Simulation summary

[r2SCAN] CdPtSn in F-43m, no. 216: density of states within about 0.2 eV of the Fermi level = 0.383 states/eV per atom, mean Fermi velocity = 11.04 10⁵ m/s, Drude plasma energy (mean over directions) = 7.558 eV, resistivity times mean free path, ρλ (mean over directions) = 9.677 10⁻¹⁶ Ω m²
[LDA] Mg6ZnGa2 in P-62m: density of states within about 0.2 eV of the Fermi level = 0.463 states/eV per atom
[LDA] Sc2NbGaC in P4/mmm, no. 123: density of states within about 0.2 eV of the Fermi level = 0.569 states/eV per atom
[SCAN] Ni2AuSn in Amm2, no. 38: density of states within about 0.2 eV of the Fermi level = 0.664 states/eV per atom
[optB88-vdW+U] ScCoSi in P4/nmm, no. 129: density of states within about 0.2 eV of the Fermi level = 0.718 states/eV per atom
[r2SCAN] WPt2Se4STe in Cm, no. 8: density of states within about 0.2 eV of the Fermi level = 0.359 states/eV per atom
[optB88-vdW] Nb3WMo2(0 1 0) slab in Cm, no. 8, 8.0 Å film: density of states within about 0.2 eV of the Fermi level = 1.012 states/eV per atom
[PBEsol] Ru2Si in P-62m: density of states within about 0.2 eV of the Fermi level = 0.751 states/eV per atom
[PBEsol+SOC] HfFe4Pt in F-43m, spins parallel: density of states within about 0.2 eV of the Fermi level = 0.851 states/eV per atom, largest spin moment on one atom = 1.914 μB, largest orbital moment on one atom, in size = 0.090 μB
[MS-B86bl] Co3Ni4 in I4/mmm, no. 139, at 6 GPa: density of states within about 0.2 eV of the Fermi level = 0.841 states/eV per atom, spin polarisation near the Fermi level = -67.38 %, largest spin moment on one atom = 1.810 μB
[PBEsol] Zr2V3Mo2 in R-3m: density of states within about 0.2 eV of the Fermi level = 1.372 states/eV per atom, shear modulus (Hill average) = 33.94 GPa, Young's modulus (Hill average) = 95.52 GPa, elastic constant C11 = 221.9 GPa, elastic constant C12 = 130.8 GPa, elastic constant C13 = 154.0 GPa
[r2SCAN] TiV2CN2 in P3m1 (remark: doubtful: the cells may be in different spin or electronic states, so their differences needn't come from the stated change): density of states within about 0.2 eV of the Fermi level = 0.462 states/eV per atom
[r2SCAN+SOC] HfFeNiSi2 in I-4m2, no. 119, -2.4% uniaxial strain along [001], other dimensions held: density of states within about 0.2 eV of the Fermi level = 0.505 states/eV per atom, energy relative to the unstrained cell = 8.997 meV/atom, uniaxial stress, positive in tension = -8.977 GPa
[optPBE-vdW] Ti3NbC2N2 in R-3m, no. 166, on the lattice of Zr3NbC2N2: density of states within about 0.2 eV of the Fermi level = 0.518 states/eV per atom
[r2SCAN] MoAlB4 in P6/mmm, no. 191: density of states within about 0.2 eV of the Fermi level = 0.375 states/eV per atom
[HSE06] Sr2BaGa in P4mm, no. 99: density of states within about 0.2 eV of the Fermi level = 0.578 states/eV per atom, mean Fermi velocity = 3.631 10⁵ m/s, shear modulus (Hill average) = 11.24 GPa, Young's modulus (Hill average) = 27.27 GPa, elastic constant C11 = 34.33 GPa, elastic constant C12 = 5.96 GPa
[MS1] UFe2P2 in P4/nmm, no. 129: density of states within about 0.2 eV of the Fermi level = 0.848 states/eV per atom, spin polarisation near the Fermi level = 38.56 %, largest spin moment on one atom = 0.267 μB
[HSE06] GdPt2In, slab cut parallel to the (10-10) plane, about 8 Å thick, with La for the outermost Gd: density of states within about 0.2 eV of the Fermi level = 0.398 states/eV per atom, spin polarisation near the Fermi level = -0.57 %, largest spin moment on one atom = 7.040 μB
[LDA] MnNiGa4 in P4/mmm, no. 123: density of states within about 0.2 eV of the Fermi level = 0.496 states/eV per atom, spin polarisation near the Fermi level = -14.91 %, largest spin moment on one atom = 2.246 μB
[mTASK] Hg2PdCu3 in P-3m1, no. 164: density of states within about 0.2 eV of the Fermi level = 0.291 states/eV per atom
[r2SCAN] Mg4Sc2N in I4/mmm: density of states within about 0.2 eV of the Fermi level = 0.924 states/eV per atom, shear modulus (Hill average) = 38.52 GPa, Young's modulus (Hill average) = 94.83 GPa, elastic constant C11 = 102.3 GPa, elastic constant C12 = 49.36 GPa, elastic constant C13 = 37.66 GPa
[LDA] Mg6AgAl in I4/mmm, (100) surface, 11.2 Å film: density of states within about 0.2 eV of the Fermi level = 0.438 states/eV per atom
[LDA] Pt2CuAs in Fm-3m, no. 225: density of states within about 0.2 eV of the Fermi level = 0.637 states/eV per atom, mean Fermi velocity = 5.105 10⁵ m/s
[r2SCAN] Mg3VNi4 in R-3m, no. 166, -1.6% uniaxial strain along [11-20]: density of states within about 0.2 eV of the Fermi level = 0.752 states/eV per atom, energy relative to the unstrained cell = 1.550 meV/atom, uniaxial stress, positive in tension = -2.214 GPa
[SOGGA] MnGaAl3 in Imma, no. 74, no spin: density of states within about 0.2 eV of the Fermi level = 0.549 states/eV per atom, energy relative to the ferromagnetic start = 10.20 meV per Mn atom
[OFR2] Hf2TiN2 in R-3m, no. 166, on the lattice of Hf2ZrN2: density of states within about 0.2 eV of the Fermi level = 0.486 states/eV per atom
[LAK] NbCdI4 in C2/m, no. 12: density of states within about 0.2 eV of the Fermi level = 0.783 states/eV per atom
[r2SCAN] Ti2Nb4C3 in P-3m1, no. 164: density of states within about 0.2 eV of the Fermi level = 0.818 states/eV per atom
[PBEsol] ordered NbAs0.5P0.5 in Imm2, no. 44: density of states within about 0.2 eV of the Fermi level = 0.175 states/eV per atom, mean Fermi velocity = 3.312 10⁵ m/s, shear modulus (Hill average) = 107.5 GPa, Young's modulus (Hill average) = 271.3 GPa, Drude plasma energy (mean over directions) = 1.744 eV, resistivity times mean free path, ρλ (mean over directions) = 76.56 10⁻¹⁶ Ω m²
[TASK] ordered Hf0.5Zr0.5Li in P4mm, no. 99, on the lattice of HfZrAg2: density of states within about 0.2 eV of the Fermi level = 0.593 states/eV per atom, mean Fermi velocity = 4.229 10⁵ m/s
[r2SCAN] V5Pd in Cmmm, no. 65, -1.5% uniaxial strain along [001]: density of states within about 0.2 eV of the Fermi level = 0.841 states/eV per atom, energy relative to the unstrained cell = 1.881 meV/atom, uniaxial stress, positive in tension = -3.270 GPa
[r2SCAN] Mn2CrGeS6 in R3, no. 146, +4.5% uniaxial strain along [0001]: density of states within about 0.2 eV of the Fermi level = 0.193 states/eV per atom, spin polarisation near the Fermi level = 54.88 %, largest spin moment on one atom = 3.622 μB